Computed values

Calculations on trigonal SrScPt2Ga2 (P-3m1) with vdW-DF2 yield a DOS near EF (about ±0.2 eV) of 0.631 states/eV per atom, a G_VRH of 20.71 GPa, a Hill-averaged Young's modulus of 56.50 GPa, a C11 of 123.8 GPa, a C12 of 84.39 GPa and a C13 of 41.07 GPa.

With r²SCAN, we obtain for monoclinic Ba2N2Br (C2/c) (under uniaxial strain of -1.6% in the [100] direction) a DOS near EF (about ±0.2 eV) of 0.451 states/eV per atom, a strain energy of 0.902 meV atom⁻¹ and a longitudinal stress in uniaxial tension (+) or compression (−) of -0.727 GPa.